First-principles data

Q: What does DFT-r2SCAN give for Cr3 Fe1 (space group Cmmm)?
A: The plasma frequency is 2.05 eV, the rms Fermi velocity is 2.69 ×10⁵ m/s, the resistivity times mean free path is 32.9 ×10⁻¹⁶ Ω m², the lowest plasma frequency is 1.70 eV, the highest plasma frequency is 2.31 eV and the resistivity times mean free path along best axis is 26.7 ×10⁻¹⁶ Ω m².

Task: estimate the DFT-r2SCAN result for F3 Ir2 O2 (space group C2/c).
Answer: plasma frequency 1.29 eV, rms Fermi velocity 1.46 ×10⁵ m/s, resistivity times mean free path 47.6 ×10⁻¹⁶ Ω m², lowest plasma frequency 0.10 eV, highest plasma frequency 1.77 eV and resistivity times mean free path along best axis 26.4 ×10⁻¹⁶ Ω m²

Q: What does r2SCAN+U give for Li4FePtO6 (space group C2)?
A: The plasma frequency is 0.93 eV, the rms Fermi velocity is 0.85 ×10⁵ m/s, the resistivity times mean free path is 54.7 ×10⁻¹⁶ Ω m², the lowest plasma frequency is 0.76 eV, the highest plasma frequency is 1.14 eV and the resistivity times mean free path along best axis is 41.9 ×10⁻¹⁶ Ω m².

Q: What does DFT-r2SCAN give for Y3ZrN4 (space group Cmmm)?
A: The plasma frequency is 4.87 eV, the rms Fermi velocity is 9.20 ×10⁵ m/s, the resistivity times mean free path is 19.2 ×10⁻¹⁶ Ω m², the lowest plasma frequency is 4.67 eV, the highest plasma frequency is 5.02 eV and the resistivity times mean free path along best axis is 18.3 ×10⁻¹⁶ Ω m².

Task: estimate the DFT-r2SCAN result for Ca1 Cu4 Ga6 (space group P-6m2).
Answer: plasma frequency 5.35 eV, rms Fermi velocity 7.48 ×10⁵ m/s, resistivity times mean free path 14.6 ×10⁻¹⁶ Ω m², lowest plasma frequency 4.92 eV, highest plasma frequency 6.12 eV and resistivity times mean free path along best axis 12.2 ×10⁻¹⁶ Ω m²

Q: What does DFT-r2SCAN give for As2 S1 Sc5 (space group Pnma)?
A: The plasma frequency is 1.80 eV, the rms Fermi velocity is 1.95 ×10⁵ m/s, the resistivity times mean free path is 31.3 ×10⁻¹⁶ Ω m², the lowest plasma frequency is 1.45 eV, the highest plasma frequency is 2.27 eV and the resistivity times mean free path along best axis is 20.9 ×10⁻¹⁶ Ω m².

Task: estimate the DFT-r2SCAN result for LaCeBe26 (space group F432).
Answer: plasma frequency 2.78 eV, rms Fermi velocity 3.23 ×10⁵ m/s and resistivity times mean free path 24.3 ×10⁻¹⁶ Ω m²

Task: estimate the DFT-r2SCAN result for Ti2FeRh (space group P4/mmm).
Answer: plasma frequency 4.26 eV, rms Fermi velocity 4.12 ×10⁵ m/s, resistivity times mean free path 11.7 ×10⁻¹⁶ Ω m², lowest plasma frequency 4.05 eV, highest plasma frequency 4.66 eV and resistivity times mean free path along best axis 10.4 ×10⁻¹⁶ Ω m²

Q: What does DFT-r2SCAN give for Fe2TiSb (space group Fm-3m)?
A: The plasma frequency is 3.45 eV, the rms Fermi velocity is 4.71 ×10⁵ m/s and the resistivity times mean free path is 20.6 ×10⁻¹⁶ Ω m².

Q: What does DFT-r2SCAN give for Au1 Cr1 Pd14 (space group P4/mmm)?
A: The plasma frequency is 4.75 eV, the rms Fermi velocity is 2.97 ×10⁵ m/s, the resistivity times mean free path is 8.23 ×10⁻¹⁶ Ω m², the lowest plasma frequency is 4.36 eV, the highest plasma frequency is 4.94 eV and the resistivity times mean free path along best axis is 7.89 ×10⁻¹⁶ Ω m².

Q: What does DFT-r2SCAN give for Bi1 La5 Rh2 (space group I4/mcm)?
A: The plasma frequency is 1.99 eV, the rms Fermi velocity is 2.41 ×10⁵ m/s, the resistivity times mean free path is 32.5 ×10⁻¹⁶ Ω m², the lowest plasma frequency is 1.53 eV, the highest plasma frequency is 2.18 eV and the resistivity times mean free path along best axis is 27.3 ×10⁻¹⁶ Ω m².

Task: estimate the DFT-r2SCAN result for SrCaAu3 (space group Cmcm).
Answer: plasma frequency 3.98 eV, rms Fermi velocity 6.54 ×10⁵ m/s, resistivity times mean free path 21.7 ×10⁻¹⁶ Ω m², lowest plasma frequency 3.69 eV, highest plasma frequency 4.44 eV and resistivity times mean free path along best axis 17.4 ×10⁻¹⁶ Ω m²

Q: What does DFT-r2SCAN give for C1 Nb4 Zn2 (space group Fd-3m)?
A: The plasma frequency is 2.02 eV, the rms Fermi velocity is 2.08 ×10⁵ m/s and the resistivity times mean free path is 28.1 ×10⁻¹⁶ Ω m².

Task: estimate the DFT-r2SCAN result for Ni2 Sc1 Zr1 (space group Amm2).
Answer: plasma frequency 3.89 eV, rms Fermi velocity 3.97 ×10⁵ m/s, resistivity times mean free path 13.3 ×10⁻¹⁶ Ω m², lowest plasma frequency 3.32 eV, highest plasma frequency 4.24 eV and resistivity times mean free path along best axis 11.1 ×10⁻¹⁶ Ω m²

Task: estimate the DFT-r2SCAN result for BaCaPd2In2 (space group P-3m1).
Answer: plasma frequency 4.17 eV, rms Fermi velocity 5.26 ×10⁵ m/s, resistivity times mean free path 16.7 ×10⁻¹⁶ Ω m², lowest plasma frequency 2.60 eV, highest plasma frequency 4.77 eV and resistivity times mean free path along best axis 13.8 ×10⁻¹⁶ Ω m²

Task: estimate the DFT-r2SCAN result for Pt1 Sb1 Zn1 (space group F-43m).
Answer: plasma frequency 6.79 eV, rms Fermi velocity 10.4 ×10⁵ m/s and resistivity times mean free path 11.5 ×10⁻¹⁶ Ω m²

Task: estimate the DFT-r2SCAN result for Ca4PdAgAu2 (space group R-3m).
Answer: plasma frequency 5.58 eV, rms Fermi velocity 6.46 ×10⁵ m/s, resistivity times mean free path 11.3 ×10⁻¹⁶ Ω m², lowest plasma frequency 5.44 eV, highest plasma frequency 5.65 eV and resistivity times mean free path along best axis 11.1 ×10⁻¹⁶ Ω m²

Q: What does DFT-r2SCAN give for Sc3Rh2Ag (space group P4/mmm)?
A: The plasma frequency is 4.75 eV, the rms Fermi velocity is 5.60 ×10⁵ m/s, the resistivity times mean free path is 12.8 ×10⁻¹⁶ Ω m², the lowest plasma frequency is 4.50 eV, the highest plasma frequency is 5.22 eV and the resistivity times mean free path along best axis is 11.4 ×10⁻¹⁶ Ω m².

Task: estimate the DFT-r2SCAN result for Ga3 Ta1 V4 (space group Immm).
Answer: plasma frequency 2.54 eV, rms Fermi velocity 2.52 ×10⁵ m/s, resistivity times mean free path 21.4 ×10⁻¹⁶ Ω m², lowest plasma frequency 2.36 eV, highest plasma frequency 2.70 eV and resistivity times mean free path along best axis 19.3 ×10⁻¹⁶ Ω m²

Task: estimate the DFT-r2SCAN result for Cr1 Fe1 Mo1 (space group Imma).
Answer: plasma frequency 2.55 eV, rms Fermi velocity 1.74 ×10⁵ m/s, resistivity times mean free path 14.4 ×10⁻¹⁶ Ω m², lowest plasma frequency 2.51 eV, highest plasma frequency 2.60 eV and resistivity times mean free path along best axis 13.5 ×10⁻¹⁶ Ω m²

Task: estimate the DFT-r2SCAN result for Cu3 Pd4 Te1 (space group Fmmm).
Answer: plasma frequency 4.71 eV, rms Fermi velocity 5.51 ×10⁵ m/s, resistivity times mean free path 13.0 ×10⁻¹⁶ Ω m², lowest plasma frequency 3.71 eV, highest plasma frequency 5.66 eV and resistivity times mean free path along best axis 9.28 ×10⁻¹⁶ Ω m²

Task: estimate the DFT-r2SCAN result for Ca1 La2 Mg1 (space group P4mm).
Answer: plasma frequency 2.71 eV, rms Fermi velocity 3.15 ×10⁵ m/s, resistivity times mean free path 22.5 ×10⁻¹⁶ Ω m², lowest plasma frequency 2.67 eV, highest plasma frequency 2.79 eV and resistivity times mean free path along best axis 22.2 ×10⁻¹⁶ Ω m²

Q: What does DFT-r2SCAN give for Co2 Ni8 Zn1 (space group C2/m)?
A: The plasma frequency is 5.40 eV, the rms Fermi velocity is 3.90 ×10⁵ m/s, the resistivity times mean free path is 9.94 ×10⁻¹⁶ Ω m², the lowest plasma frequency is 5.18 eV, the highest plasma frequency is 5.52 eV and the resistivity times mean free path along best axis is 9.52 ×10⁻¹⁶ Ω m².

Q: What does DFT-r2SCAN give for Y2TiRh5B2 (space group P4/mbm)?
A: The plasma frequency is 3.37 eV, the rms Fermi velocity is 4.86 ×10⁵ m/s, the resistivity times mean free path is 22.0 ×10⁻¹⁶ Ω m², the lowest plasma frequency is 1.81 eV, the highest plasma frequency is 5.25 eV and the resistivity times mean free path along best axis is 9.38 ×10⁻¹⁶ Ω m².

Task: estimate the DFT-r2SCAN result for ordered CaMgGe0.5Si0.5 (space group P-6m2).
Answer: plasma frequency 2.02 eV, rms Fermi velocity 6.02 ×10⁵ m/s, resistivity times mean free path 76.3 ×10⁻¹⁶ Ω m², lowest plasma frequency 1.91 eV, highest plasma frequency 2.22 eV and resistivity times mean free path along best axis 72.2 ×10⁻¹⁶ Ω m²

Task: estimate the DFT-r2SCAN result for Ga1 Hf1 N1 V1 (space group P-3m1).
Answer: plasma frequency 3.06 eV, rms Fermi velocity 3.83 ×10⁵ m/s, resistivity times mean free path 24.3 ×10⁻¹⁶ Ω m², lowest plasma frequency 0.28 eV, highest plasma frequency 3.74 eV and resistivity times mean free path along best axis 16.2 ×10⁻¹⁶ Ω m²

Q: What does DFT-r2SCAN give for Fe4 Ni1 Ta1 (space group F-43m)?
A: The plasma frequency is 3.05 eV, the rms Fermi velocity is 3.17 ×10⁵ m/s, the resistivity times mean free path is 21.0 ×10⁻¹⁶ Ω m² and the spin polarisation of current is 55 %.

Task: estimate the r2SCAN+rVV10 result for As5 Ge1 La8 (space group I-4).
Answer: plasma frequency 2.11 eV, rms Fermi velocity 2.18 ×10⁵ m/s, resistivity times mean free path 25.4 ×10⁻¹⁶ Ω m², lowest plasma frequency 2.09 eV, highest plasma frequency 2.15 eV and resistivity times mean free path along best axis 25.4 ×10⁻¹⁶ Ω m²

Task: estimate the DFT-r2SCAN result for La2Ag3Sn2 (space group C2/m).
Answer: plasma frequency 3.22 eV, rms Fermi velocity 4.22 ×10⁵ m/s, resistivity times mean free path 21.9 ×10⁻¹⁶ Ω m², lowest plasma frequency 2.47 eV, highest plasma frequency 3.57 eV and resistivity times mean free path along best axis 18.8 ×10⁻¹⁶ Ω m²

Q: What does DFT-r2SCAN give for Co1 Ta1 Zn1 (space group Cmcm)?
A: The plasma frequency is 4.01 eV, the rms Fermi velocity is 3.76 ×10⁵ m/s, the resistivity times mean free path is 12.4 ×10⁻¹⁶ Ω m², the lowest plasma frequency is 3.87 eV, the highest plasma frequency is 4.17 eV and the resistivity times mean free path along best axis is 11.3 ×10⁻¹⁶ Ω m².

Task: estimate the DFT-r2SCAN result for AuHf4N2S (space group P-6m2).
Answer: plasma frequency 3.42 eV, rms Fermi velocity 4.68 ×10⁵ m/s, resistivity times mean free path 21.2 ×10⁻¹⁶ Ω m², lowest plasma frequency 2.36 eV, highest plasma frequency 3.84 eV and resistivity times mean free path along best axis 17.5 ×10⁻¹⁶ Ω m²

Task: estimate the DFT-r2SCAN result for In5 Ni1 Y1 (space group P4/mmm).
Answer: plasma frequency 5.19 eV, rms Fermi velocity 7.45 ×10⁵ m/s, resistivity times mean free path 14.6 ×10⁻¹⁶ Ω m², lowest plasma frequency 4.05 eV, highest plasma frequency 5.67 eV and resistivity times mean free path along best axis 12.5 ×10⁻¹⁶ Ω m²